Simulation summary

compound & symmetry & system & theory & remark & result \\
\hline
chalcopyrite CuBSe2 & I-42d, No. 122 & - & HSE06 & - & unit-cell parameter a 5.322 Å; length of lattice vector c 9.578 Å; D_calc 5.688 g/cc; average nearest-neighbor distance ⟨d_NN⟩ 2.160 Å; shortest B–X distance (X in the first shell) 2.078 Å; longest B bond length in the first coordination shell 2.078 Å \\
Sc2Pd2Zn & Immm, No. 71 & - & r²SCAN & - & real permittivity ε′ at 633 nm -4.0; imaginary part of the relative permittivity at 633 nm 12 \\
ordered Sb2Se0.75S2.25 & P-1, No. 2 & N(S) center, Wyckoff position 2i (0.48, 0.81, 0.21), at the chemical potential limit that most favours the defect & r2SCAN+rVV10 with HSE06 band edges & further charges may be stable & formation energy with the Fermi level at midgap 2.25 eV \\
Sr2CeO4 & Pbam & electrons & r2SCAN + SOC & The electrons are so heavy that they may hop rather than move in bands, which the calculation assumes & 900 K Seebeck coefficient when doped to 1e+18 carriers per cubic centimeter -884 μV/K; 900 K Seebeck coefficient when doped to 1e+19 carriers per cubic centimeter -686 μV/K; 900 K Seebeck coefficient when doped to 1e+20 carriers per cubic centimeter -488 μV/K; 900 K Seebeck coefficient when doped to 1e+21 carriers per cubic centimeter -288 μV/K \\
La2FeAl & Cm, No. 8 & - & r²SCAN & - & plasma energy 2.33 eV; square root of the mean-square Fermi velocity 3.58 ×10⁵ m/s; electrical resistivity times electron MFP 34.5 ×10⁻¹⁶ Ω m²; lowest plasma frequency ω_p 1.78 eV; maximum plasma frequency 2.88 eV; best-axis ρλ 23.2 ×10⁻¹⁶ Ω m² \\
Cu (111) [Fm-3m] deposited on ZrSe2 (0001) [P-3m1] & - & - & r2SCAN+rVV10 & - & minimum distance across the interface d_min 2.38 Å; interface dipole potential step ΔV -0.350 eV \\
KBi4F13 & I-4, No. 82 & - & r2SCAN shifted to the HSE06 gap + SOC & - & static index of refraction (electronic only) 1.78; ε_inf 3.18; RI at 589 nm 1.81; Δn (long-wavelength limit) 0.004; birefringence at 589 nm 0.005; Abbe value 37 \\
MgMnAsO6 & P-31c, No. 163 & - & r2SCAN+U & - & mean phonon frequency 409 cm-1; Debye temperature θ_D from the average phonon frequency 785 K; largest gap in the phonon spectrum 54 cm-1; energy of zero-point lattice vibrations 76.1 meV per atom; specific isochoric heat capacity c_v at T = 298 K 0.643 kJ/(kg K) \\
BaSb2S4 & P2_1/c, No. 14 & - & derived from HSE06, and from the study of doping limits (r2SCAN+rVV10, against HSE06's band edges) & - & doping-limit window width 1.39 eV \\
Ca2YPd2 & P4/mbm, No. 127 & - & r²SCAN & - & real permittivity ε′ at 633 nm -4.3; imaginary part of the relative permittivity at 633 nm 15 \\
ScRh6SiAs3 & P-6m2 & - & r²SCAN & - & electric field gradient (EFG) V_zz at scandium nuclei -1.03 ×10²¹ V/m²; η_Q(Sc) 0.00; magnitude of C_Q(Sc) 5.46 MHz; maximum scandium nuclear quadrupole resonance (NQR) frequency 1.17 MHz; electric field gradient (EFG) V_zz at silicon nuclei -0.35 ×10²¹ V/m²; η_Q(Si) 0.00 \\
FeAlCr2O6 & R3, No. 146 & - & r2SCAN+U & - & B_0 235 GPa \\
Cs(NH3)NH2 & Pnma, No. 62 & hole-type charge carriers & HSE06 + SOC & The holes are so heavy that they may hop rather than move in bands, which the calculation assumes & 300 K Seebeck coefficient when doped to 1e+18 carriers per cubic centimeter 790 μV/K; 300 K Seebeck coefficient when doped to 1e+19 carriers per cubic centimeter 591 μV/K; 300 K Seebeck coefficient when doped to 1e+20 carriers per cubic centimeter 393 μV/K; 300 K Seebeck coefficient when doped to 1e+21 carriers per cubic centimeter 196 μV/K \\
LaPdAl4(010) surface & Cmcm, No. 63 & outermost layer Al, subsurface La & r²SCAN & - & vacuum work function 3.8 eV \\
SrCr2(P2O7)2 & P-1, No. 2 & - & r2SCAN+U & without LO-TO splitting & maximum zone-center phonon frequency (no LO-TO splitting) 1242 cm-1 \\
Na4LiReO6 & C2/m, No. 12 & - & r²SCAN & - & atomic volume 11 Å3/atom \\
PtSnS & P2_13, No. 198 & - & HSE06 with spin-orbit coupling where it matters, at 300 K & - & density of states effective mass of holes calculated with the HSE06 hybrid functional 1.26 m_e \\
Sr2ThF8 & I4/mmm, No. 139 & - & r²SCAN & - & calculated min. direct gap 7.71 eV; calculated band gap with SOC 7.60 eV \\
Sr6Nb2O11 & P1, No. 1 & - & r²SCAN & signs depend on the cell's orientation & Pockels tensor component r23 -0.20 pm/V; Pockels tensor component r52 0.19 pm/V; Pockels tensor component r13 0.19 pm/V; Pockels tensor component r12 -0.17 pm/V; Pockels tensor component r11 -0.13 pm/V; Pockels tensor component r41 -0.13 pm/V \\
Mg3AuZn2 & P4/mmm, No. 123 & - & r²SCAN & - & width of the hyperbolic region 0.00 eV; ⟨ε_2^inter⟩ (800–2500 nm) 63 \\
Sc6O5 & C2/m, No. 12 & - & PBEsol & - & atomic volume 12 Å3/atom \\
LiAc3V2O9 & C2, No. 5 & - & r2SCAN+U & - & magnitude of C_Q(V) 6.17 MHz; maximum vanadium nuclear quadrupole resonance (NQR) frequency 1.31 MHz \\
Sr2CN2F2(11-20) surface & P-3m1, No. 164 & film thickness 10.0 Å & SevenNet-l3i5+D3(BJ) (machine-learned potential) & - & surface energy σ 0.7 J/m2 \\
Sc2Co2Al & Immm, No. 71 & - & PBEsol & - & frequency of the lowest Γ-point optical mode (negative values denote imaginary frequencies) 143.1 cm-1 \\